| compound | symmetry | functional | result |
|---|---|---|---|
| Co3InSnS2 | R-3m | r2SCAN shifted to the HSE06 gap | calculated absorption onset relative to the band gap 0.12 eV; direct absorption onset at α = 10 μm⁻¹ 0.96 eV; direct-transition absorption coefficient α(589 nm) 48 per μm; maximum theoretical PV efficiency for a 0.5-micrometer-thick absorber (direct absorption only) 21.2 % |
| EuRhF6 | P-1 | r2SCAN shifted to the HSE06 gap | calculated absorption onset relative to the band gap 0.00 eV; direct absorption onset at α = 10 μm⁻¹ 2.29 eV; direct-transition absorption coefficient α(589 nm) 0.00 per μm |
| Ba2SrWN4 | #31 | r2SCAN shifted to the HSE06 gap | calculated absorption onset relative to the band gap 0.61 eV; direct absorption onset at α = 10 μm⁻¹ 3.42 eV; direct-transition absorption coefficient α(589 nm) 0.00 per μm; maximum theoretical PV efficiency for a 0.5-micrometer-thick absorber (direct absorption only) 3.8 % |
| RbTlAg2Cl6 | #146 | r2SCAN+rVV10 shifted to the HSE06 gap | calculated absorption onset relative to the band gap 0.21 eV; direct absorption onset at α = 10 μm⁻¹ 2.50 eV; direct-transition absorption coefficient α(589 nm) 1.4 per μm; maximum theoretical PV efficiency for a 0.5-micrometer-thick absorber (direct absorption only) 20.6 % |
| Ba2Zn3As2O2 | #139 | r2SCAN shifted to the HSE06 gap | calculated absorption onset relative to the band gap 0.21 eV; direct absorption onset at α = 10 μm⁻¹ 2.94 eV; direct-transition absorption coefficient α(589 nm) 3.7 per μm; maximum theoretical PV efficiency for a 0.5-micrometer-thick absorber (direct absorption only) 24.4 % |
| LiNiPdF6 | #102 | r2SCAN+U shifted to the HSE06 gap | calculated absorption onset relative to the band gap 0.06 eV; direct absorption onset at α = 10 μm⁻¹ 3.32 eV; direct-transition absorption coefficient α(589 nm) 0.00 per μm; maximum theoretical PV efficiency for a 0.5-micrometer-thick absorber (direct absorption only) 4.4 % |
| RaFeO3 | #160 | r2SCAN+U shifted to the HSE06 gap | calculated absorption onset relative to the band gap 0.05 eV; direct absorption onset at α = 10 μm⁻¹ 2.26 eV; direct-transition absorption coefficient α(589 nm) 3.4 per μm; maximum theoretical PV efficiency for a 0.5-micrometer-thick absorber (direct absorption only) 20.8 % |
| Li8FeO6 | #2 | r2SCAN+U shifted to the HSE06 gap | calculated absorption onset relative to the band gap 0.43 eV; direct absorption onset at α = 10 μm⁻¹ 2.61 eV; direct-transition absorption coefficient α(589 nm) 0.00 per μm; maximum theoretical PV efficiency for a 0.5-micrometer-thick absorber (direct absorption only) 11.1 % |